{"formula": "Sc3MgN", "sg": "Pm-3m", "xc": "r2SCAN", "average linear thermal expansion coefficient at 300 K [×10⁻⁶ K⁻¹]": 8.5, "mean coefficient of linear thermal expansion from 300 to 1000 K [×10⁻⁶ K⁻¹]": 9.4, "fully quasi-harmonic thermal expansion coefficient at 300 K [×10⁻⁶ K⁻¹]": 8.7, "electronic component αe of the coefficient of thermal expansion [×10⁻⁶ K⁻¹]": -0.1, "mode-averaged Grüneisen parameter ⟨γ⟩ at T = 300 K": 1.19, "rate of pressure rise with temperature at constant volume at 300 K [MPa/K]": 2.4}